Simulation summary

| Formula | Symmetry | Method | Result |
|---|---|---|---|
| ordered Cd0.5Zn0.5S | I-42d | r2SCAN meta-GGA | cadmium phonon band centre 101 1/cm; zinc phonon band centre 146 1/cm; sulfur phonon band centre 262 1/cm |
| K2Mg(H2P2O7)2·2H2O | P-1 | r2SCAN meta-GGA | potassium phonon band centre 102 1/cm; magnesium phonon band centre 324 1/cm; hydrogen phonon band centre 1631 1/cm; phosphorus phonon band centre 635 1/cm; oxygen phonon band centre 499 1/cm |
| AgBi5Te8 | F-43m | r²SCAN+rVV10 | silver phonon band centre 70 1/cm; bismuth phonon band centre 68 1/cm; tellurium phonon band centre 87 1/cm |
| cesium hexachlorotungstate(V) (CsWCl6) | C2/c | r²SCAN+U+rVV10 | cesium phonon band centre 56 1/cm; tungsten phonon band centre 135 1/cm; chlorine phonon band centre 181 1/cm |